First-principles data

TlHg2MnCl8 (P-1) by r²SCAN+U+rVV10 -> calculated min. direct gap 1.25 eV, bandgap calculated with spin–orbit coupling (SOC) 1.22 eV
Cu2GaBS4 (#82) by DFT-r2SCAN -> stiffness matrix element C11 145 GPa, stiffness matrix element C12 75.2 GPa, stiffness matrix element C13 81.2 GPa, stiffness matrix element C33 148 GPa, stiffness matrix element C44 65.8 GPa, stiffness matrix element C66 67.0 GPa